r2SCAN+rVV10 run on CsRbSn2I4Br2 (Pmc21, no. 26) finished: conventional cell volume = 839.0 Å³, number of formula units Z = 2
rev-vdW-DF2 run on NbO2I (Pnma) finished: unit cell volume = 308.9 Å³, number of formula units Z = 4
PET-OMAD-S (machine-learned potential) run on AgSb (Pmma, no. 51) finished: unit cell volume = 175.1 Å³, number of atoms in the cell = 8
r2SCAN meta-GGA run on K2VBr3F (Immm, no. 71) (remark: not the ground state) finished: volume of the conventional unit cell (Z = 2) = 373.3 Å³
DFT (PBE) run on CuO (P42/mmc) finished: volume of the conventional unit cell (4 atoms) = 45.40 Å³, volume per atom = 11.35 Å³
DFT-LDA run on Sc2InN3 (Immm, no. 71) finished: cell volume V = 136.7 Å³, number of atoms in the cell = 12
WC run on BeHfSi (P63/mmc, no. 194) finished: unit-cell volume (Z = 2) = 83.42 Å³
PBE+U run on Cu3Fe2VO6 (P-3m1, no. 164) finished: unit cell volume = 142.4 Å³, number of formula units Z = 1, volume per atom = 11.87 Å³
rev-vdW-DF2 run on LiZnSn (F-43m, no. 216) finished: volume of the conventional unit cell = 233.9 Å³, number of atoms in the cell = 12
r2SCAN meta-GGA run on BiPtS (Imma) finished: unit cell volume (Z = 4) = 265.9 Å³
DFT (PBEsol) run on CaO2 (Immm, no. 71) finished: conventional cell volume (6 atoms) = 74.95 Å³
HSE12+SOC run on PtAg3 (I4/mmm, no. 139) finished: cell volume V = 134.6 Å³, number of formula units Z = 2